First-principles data

When CuAl2-type iron distannide (-2.4% equibiaxial strain in (001)) is calculated with SCAN+rVV10 (remark: doubtful), the strain energy is 9.709 meV atom⁻¹ and the average in-plane normal stress (+ tensile, − compressive) is -5.084 GPa.